Computed values

1. HfPbRh (F$\bar{4}$3m): r²SCAN unit-cell volume (12 atoms) 260.0 Å³, volume per atom 21.67 Å³
2. wurtzite MgTe (P63mc): r²SCAN unit-cell volume (4 atoms) 135.2 Å³
3. CSnTi$_{2}$ (R3m): r²SCAN unit-cell volume (hexagonal axes, 12 atoms) 178.9 Å³
4. InKO$_{2}$ (R$\bar{3}$m): optB86b-vdW unit-cell volume (hexagonal axes, 12 atoms) 175.0 Å³
5. Na3AsS4 (P-421c): r2SCAN+rVV10 unit-cell volume (Z = 2) 343.5 Å³, volume per atom 21.47 Å³
6. CSn (P6$_{3}$mc): PBE unit-cell volume 134.7 Å³, number of atoms in the cell 8
7. As$_{2}$FeMn$_{2}$O$_{9}$ (I4cm): PBE+U unit-cell volume (56 atoms) 880.3 Å³, volume per atom 15.72 Å³
8. Ca$_{2}$CdSn (Fm$\bar{3}$m): r2SCAN+SOC unit-cell volume 446.8 Å³, number of atoms in the cell 16, volume per atom 27.92 Å³
9. Mn$_{7}$N$_{2}$Pt (P4/mmm): r²SCAN unit-cell volume (Z = 1) 126.3 Å³
10. Na2UPu2Se6 (C2/m): r2SCAN+rVV10 unit-cell volume 621.5 Å³, number of atoms in the cell 22
11. Au$_{2}$Cu (I4/mmm): PET-OMAD-S (machine-learned potential) unit-cell volume (Z = 2) 90.74 Å³
12. C49 Si$_{2}$Zr: SevenNet-l3i5 (machine-learned potential) unit-cell volume 202.3 Å³, number of atoms in the cell 12, volume per atom 16.86 Å³
13. Zr10AgAu (C2/m): HSE06 unit-cell volume 527.4 Å³, number of formula units Z 2
14. NaPuF5 (#2): r2SCAN+U unit-cell volume 195.7 Å³, number of formula units Z 2, volume per atom 13.98 Å³
15. CuNaS$_{4}$Ta$_{2}$ (R3m): HSEsol unit-cell volume (hexagonal axes) 396.0 Å³, number of atoms in the cell 24
16. Al$_{2}$Ir$_{3}$Mo (P4/mmm): optPBE-vdW unit-cell volume (Z = 1) 85.67 Å³, volume per atom 14.28 Å³
17. S$_{8}$SnWZr$_{2}$ (P3m1): LDA unit-cell volume 238.8 Å³, number of atoms in the cell 12
18. Be$_{4}$SeTe$_{3}$ (Amm2): r2SCAN+D3(BJ)-ATM unit-cell volume 350.9 Å³, number of formula units Z 2
19. BaS$_{3}$Sr$_{2}$ (P$\bar{3}$m1): PBEsol unit-cell volume (6 atoms) 169.8 Å³
20. AlIn$_{2}$P$_{2}$Sb (P3m1): PBEsol unit-cell volume 158.3 Å³, number of formula units Z 1
21. TiRuC (Pmn21): r²SCAN unit-cell volume 71.24 Å³, number of formula units Z 2
22. Co3Cu5 (R-3m): MACE-MPA-0 (machine-learned potential) unit-cell volume (hexagonal axes, Z = 3) 277.1 Å³, volume per atom 11.55 Å³
23. AgBr$_{6}$Na (R$\bar{3}$): r²SCAN unit-cell volume (hexagonal axes, Z = 3) 707.6 Å³
24. LuO$_{4}$Ta (Pc): r2SCAN+rVV10 unit-cell volume 143.7 Å³, number of atoms in the cell 12, volume per atom 11.98 Å³